Simulation summary

CuCo2Sn2 (Pmma), +0.8% biaxial strain in the (100) plane | PBEsol+DMFT | electronic heat capacity coefficient γ: 14.415 mJ/(mol K²)
intermetallic YTa4Mn5 (P4/mmm), on the lattice of YHf4Mn5 | PBEsol+DMFT | electronic heat capacity coefficient γ: 59.09 mJ/(mol K²)
intermetallic CaFe2Al3 (P4/mmm) | PBEsol+DMFT | electronic heat capacity coefficient γ: 63.72 mJ/(mol K²)
Ti2PdZn (I4/mmm) | PBEsol+DMFT | electronic heat capacity coefficient γ: 13.204 mJ/(mol K²)
S2Se4Ti3 (P3m1), -1% biaxial strain in the (0001) plane | PBEsol+DMFT | electronic heat capacity coefficient γ: 5.103 mJ/(mol K²)
intermetallic Fe2CoNi2Ir7 (Cmm2), 2 + 2 superlattice | PBEsol+DMFT | electronic heat capacity coefficient γ: 69.65 mJ/(mol K²)
CoNi4 (R-3m), (10-11) surface, 4.2 Å film | PBEsol+DMFT | electronic heat capacity coefficient γ: 128.65 mJ/(mol K²)
intermetallic PdNi2Al (P4/mmm), at 5 GPa | PBEsol+DMFT | electronic heat capacity coefficient γ: 20.704 mJ/(mol K²)
vanadium ruthenium cobalt silicide (VRuCoSi3) (Pmm2) | PBEsol+DMFT | electronic heat capacity coefficient γ: 8.682 mJ/(mol K²)
intermetallic RhCo4 (I4/m) | PBEsol+DMFT | electronic heat capacity coefficient γ: 53.25 mJ/(mol K²)
intermetallic Ni2PtPd (P4/mmm) | PBEsol+DMFT | electronic heat capacity coefficient γ: 39.032 mJ/(mol K²)
iron palladium selenide (FePdSe4) (R-3) | PBEsol+DMFT | electronic heat capacity coefficient γ: 16.458 mJ/(mol K²)
FeSi2 (iron disilicide) (Fm-3m), +1.2% biaxial strain in the (001) plane | PBEsol+DMFT | electronic heat capacity coefficient γ: 9.228 mJ/(mol K²)
intermetallic NbZrAg (I4mm) | PBEsol+DMFT | electronic heat capacity coefficient γ: 5.472 mJ/(mol K²)
intermetallic WIrTiAl (F-43m) | PBEsol+DMFT | electronic heat capacity coefficient γ: 16.228 mJ/(mol K²)
Ti2C (P42/mnm) | PBEsol+DMFT | electronic heat capacity coefficient γ: 5.331 mJ/(mol K²)